Simulation summary

| compound | space group | functional | remark | total spin moment [μB/formula unit] |
|---|---|---|---|---|
| FeCuO<sub>3</sub> | P6<sub>3</sub>/mmc, no. 194 | r2SCAN+U | the magnetic order is undecided | 0.00 |
| triiron aluminide | I4/mmm, no. 139 | DFT (r2SCAN) | - | 7.4 |
| Nd5BiTe4 | Immm | r2SCAN+rVV10 | 4f moments left out | 0.00 |
| Au<sub>2</sub>Ni<sub>8</sub>Fe | C2/m, no. 12 | DFT-PBEsol | another spin order may be lower | 7.24 |
| Sc2MoFe5B2 | P4/mbm | DFT (r2SCAN) | - | 0.00 |
| Nb<sub>2</sub>BaO<sub>4</sub> | P2<sub>1</sub>2<sub>1</sub>2<sub>1</sub>, no. 19 | DFT (r2SCAN) | - | 0.00 |
| Fe<sub>3</sub>K<sub>4</sub>F<sub>12</sub> | R-3m, no. 166 | DFT-PBE | - | 0.02 |
| GaInTe<sub>3</sub> | Cc, no. 9 | r2SCAN+rVV10 | - | 0.00 |
| AgFeC2O6 | R-3 | DFT (r2SCAN) | not the ground state | 5.0 |
| SnPdCoAg | Pm, no. 6 | DFT-PBEsol | another spin order may be lower | 1.28 |
| K<sub>3</sub>NaAg<sub>4</sub>N<sub>4</sub>O<sub>12</sub>F<sub>4</sub> | P1, no. 1 | DFT (r2SCAN) | - | 0.00 |
| GaGe<sub>2</sub>Te<sub>3</sub> | P3m1, no. 156 | r2SCAN+rVV10 | - | 0.00 |
| beta-VSO<sub>5</sub> | - | PBE+U | - | 0.00 |
| WScBiO<sub>6</sub> | P3, no. 143 | DFT (r2SCAN) | - | 0.00 |
| WGaCs<sub>3</sub>O<sub>6</sub> | P2, no. 3 | DFT (r2SCAN) | - | 0.00 |
| Ni<sub>3</sub>K<sub>2</sub>F<sub>8</sub> | P2<sub>1</sub>/c, no. 14 | r2SCAN+U | the magnetic order is undecided | 6.00 |
| Ca2PbIrO6 | P21 | hybrid DFT (HSE06) | - | 0.00 |
| RuCo<sub>2</sub>Nb<sub>3</sub>Si<sub>3</sub> | Amm2, no. 38 | DFT (r2SCAN) | another spin order may be lower | 1.44 |
| Y5Ni2Pd | I4/mcm | DFT (r2SCAN) | - | 0.61 |
| anti-K2NiF4-type Ba<sub>4</sub>As<sub>2</sub>O | - | r2SCAN+rVV10 | - | 0.00 |
| Ta<sub>31</sub>Sb<sub>5</sub>Se<sub>4</sub> | P4, no. 75 | DFT (r2SCAN) | the magnetic order is undecided | 0.53 |
| Ta<sub>2</sub>TiHf<sub>4</sub>C<sub>6</sub>O<sub>2</sub> | P-3m1, no. 164 | DFT (r2SCAN) | - | 0.00 |
| Ca4SbAsO | I4mm | r2SCAN+rVV10 | - | 0.00 |
| Hg3ZnSe4 | I-42m | r2SCAN+rVV10 | - | 0.00 |